compound, space group, method, wavelength of the dip in reflectivity [nm], dip reflectance [%]
Ca3Cd2Ga, P-3m1, r2SCAN, 550, 50
HfZr2Al, P4/mmm, r2SCAN, 460, 43